| crystal | space group | method | remark | result |
|---|---|---|---|---|
| CeIr2ZnSi | P4/nmm, tetragonal | DFT-PBE | - | total magnetization 0.6 μB per formula unit |
| HfAl2Mn3 | P4/mmm, tetragonal | HISS | another spin order may be lower | net moment 11.25 μB/formula unit |
| CsLiTe | P4/nmm, tetragonal | r2SCANh | - | total spin moment 0.00 μB per formula unit |
| LiMoP2O8 | P3, trigonal | DFT-PBEsol | another spin order may be lower | magnetic moment 1.00 μB/formula unit |
| CsMn2V2O7Cl | Pma2, orthorhombic | r2SCAN+U | - | total magnetization 0.00 μB per formula unit |
| UNb3B6 | R3m | DFT-PBE | - | magnetic moment 0.00 μB/formula unit |
| CaLaGaP | Cmcm, orthorhombic | SCAN | the magnetic order is undecided | magnetic moment 0.17 μB/formula unit |
| BaTiF6 | R-3m | r2SCAN+rVV10 | - | net moment m per formula unit 0.00 Bohr magnetons |
| MgNiH3 | Pm-3m, cubic | DFT-r2SCAN | - | net moment m per formula unit 0.00 Bohr magnetons |
| Fe5Ga3 | Cmmm | BEEF-vdW | - | total spin moment 10.12 μB/formula unit |
| MnNi7As2 | I4/mmm, tetragonal | DFT-r2SCAN | - | magnetic moment 0.00 μB/formula unit |
| RbTlNpTe3 | P2_1/m, monoclinic | r2SCAN+rVV10 | - | total magnetic moment per formula unit 0.00 μB |
| KMn4As3 | P4/mmm, tetragonal | PBEsol+SOC | other calculations of this phase find no net moment | total spin moment per formula unit 14.31 μB |
| Tm3YC2O2 | R3m | DFT-r2SCAN | 4f moments left out | magnetic moment 0.00 μB/formula unit |
| La4FeSb2Se10 | Pbcm | r2SCAN0 | in its own antiferromagnetic order | magnetic moment per formula unit 0.00 μB |
| CrMnIrGa | F-43m, cubic | DFT-r2SCAN | - | magnetic moment per formula unit 1.05 μB |
| Zr3AuS | Cmcm, orthorhombic | r2SCAN+rVV10 | - | total magnetic moment 0.00 μB/formula unit |
| Ti3WC4 | Cmmm, orthorhombic | DFT-r2SCAN | - | magnetic moment 0.00 μB/formula unit |
| Mn4Ni3Pd | Im-3m, cubic | DFT-PBEsol | - | net magnetic moment 0.00 μB per formula unit |
| Fe3Ni3Se4 | Cm, monoclinic | DFT-PBE | another spin order may be lower | net magnetic moment 9.01 μB per formula unit |
| Pr2Co2I | P6_3/mmc, hexagonal | DFT-r2SCAN | 4f moments left out; the magnetic order is undecided | net moment per formula unit 2.61 μB |
| Zr2BBr2 | R-3m | r2SCAN+rVV10 | - | magnetic moment 0.00 μB per formula unit |
| VCoP2 | P-3m1, trigonal | DFT-r2SCAN | - | total magnetic moment 0.00 μB/formula unit |
| CaCu5-type LaCo5 | - | DFT (LDA) | - | magnetic moment 6.86 μB/formula unit |